rhombohedral LiGdS2 (lithium gadolinium sulfide) (R-3m) by r2SCAN meta-GGA → E_above_hull 0.0 meV atom⁻¹, crystal binding energy relative to isolated atoms 4.95 eV per atom, volumetric mass density 4.53 g cm⁻³
HfSe2IBr (P-1) by r2SCAN+rVV10 → E_above_hull 17 meV atom⁻¹, crystal binding energy relative to isolated atoms 4.11 eV per atom, volumetric mass density 6.10 g cm⁻³, formation energy per atom including spin-orbit coupling -1.091 eV per atom
triclinic C14H14O4 (P-1) by r2SCAN+rVV10 → E_above_hull 222 meV atom⁻¹, crystal binding energy relative to isolated atoms 4.99 eV per atom, volumetric mass density 1.49 g cm⁻³
Li2PbSiSe3S (Cm) by r2SCAN meta-GGA → E_above_hull 14 meV atom⁻¹, crystal binding energy relative to isolated atoms 3.62 eV per atom, volumetric mass density 4.69 g cm⁻³, formation energy per atom including spin-orbit coupling -0.941 eV per atom
rhombohedral NaPuS2 (sodium plutonium sulfide) (R-3m) by r2SCAN meta-GGA → E_above_hull 0.0 meV atom⁻¹, crystal binding energy relative to isolated atoms 4.50 eV per atom, volumetric mass density 5.76 g cm⁻³, formation energy per atom including spin-orbit coupling -1.921 eV per atom
triclinic C18H36F6N4NiO6S4 (P-1) by r2SCAN+rVV10 → E_above_hull 233 meV atom⁻¹, crystal binding energy relative to isolated atoms 4.23 eV per atom, volumetric mass density 1.77 g cm⁻³
CsCuNiF5 (Imma) by r2SCAN+U → E_above_hull 0.0 meV atom⁻¹, volumetric mass density 4.71 g cm⁻³
monoclinic KGeF3 (P21/m) by r2SCAN+rVV10 → E_above_hull 85 meV atom⁻¹, crystal binding energy relative to isolated atoms 4.19 eV per atom, volumetric mass density 3.19 g cm⁻³
monoclinic C12H4Br4O2 (P21/c) by r2SCAN+rVV10 → E_above_hull 312 meV atom⁻¹, crystal binding energy relative to isolated atoms 5.16 eV per atom, volumetric mass density 2.65 g cm⁻³
tetragonal Tl2MnGaSe4 (thallium manganese gallium selenide) (I-4) by r2SCAN+rVV10 → E_above_hull 71 meV atom⁻¹, crystal binding energy relative to isolated atoms 3.35 eV per atom, volumetric mass density 6.62 g cm⁻³, formation energy per atom including spin-orbit coupling -0.566 eV per atom
Rb2NaTaSe4 (Fddd) by r2SCAN+rVV10 → E_above_hull 98 meV atom⁻¹, crystal binding energy relative to isolated atoms 3.93 eV per atom, volumetric mass density 4.15 g cm⁻³, formation energy per atom including spin-orbit coupling -1.189 eV per atom
Na2USiO6 (I41/acd) by r2SCAN meta-GGA → E_above_hull 49 meV atom⁻¹, crystal binding energy relative to isolated atoms 5.78 eV per atom, volumetric mass density 4.87 g cm⁻³, formation energy per atom including spin-orbit coupling -2.862 eV per atom; vs measured: density = 4.85 g/cm³ (single crystal)
KMnBi (P4/nmm) by r2SCAN+rVV10 → E_above_hull 0.0 meV atom⁻¹, crystal binding energy relative to isolated atoms 2.71 eV per atom, volumetric mass density 5.48 g cm⁻³, formation energy per atom including spin-orbit coupling -0.372 eV per atom
Sr2GeSe4 (Ama2) by r2SCAN+rVV10 → E_above_hull 0.0 meV atom⁻¹, crystal binding energy relative to isolated atoms 4.19 eV per atom, volumetric mass density 4.66 g cm⁻³; vs measured: density = 4.66 g/cm³ (orthorhombic, calculated from lattice parameters)
cubic Rb2YPuO6 (rubidium yttrium plutonium oxide) (Fm-3m) by r2SCAN meta-GGA → E_above_hull 0.0 meV atom⁻¹, crystal binding energy relative to isolated atoms 5.30 eV per atom, volumetric mass density 6.33 g cm⁻³, formation energy per atom including spin-orbit coupling -2.777 eV per atom
trigonal CsNiInCl6 (cesium nickel indium chloride) (P312) by r2SCAN+U+rVV10 → E_above_hull 42 meV atom⁻¹, volumetric mass density 3.14 g cm⁻³